First-principles data

Crystal, Space group, System, Method, "Average lattice thermal conductivity at 300 K for a grain size of 20 nm (BTE, r2SCAN, atomic mass of one element modified) [W m-1 K-1]"
CsPd2O3, R-3m, "temperature: 300, grain: 20, mass of: O, mass: 64.0", "Boltzmann equation in r2SCAN, with O's mass set to 64", 2.21
AlSiO3, P-31m, "temperature: 300, grain: 20, mass of: Si, mass: 70.8", "Boltzmann equation in r2SCAN, with Si's mass set to 70.8", 10.01